Bi₆Ca₅Cl₆NiO₁₂ in #38; r2SCAN+rVV10; theoretical electronic band gap: 1.77 eV
Bi₂GePt₃ in #63; r2SCAN; Re(ε) at 633 nm: -13; imaginary dielectric function ε2(633 nm): 19
SrBi2O6 in P-31m, Sr migration by the interstitial mechanism, charge: 2, path: the easiest; r2SCAN on a learned potential's paths; migration barrier Em: 1.04 eV
Nb₅Si₆Ta₅ in #8; r2SCAN; elastic constant C11: 411 GPa; elastic constant C12: 116 GPa; elastic constant C13: 138 GPa; elastic constant C22: 355 GPa; elastic constant C23: 116 GPa; elastic constant C33: 409 GPa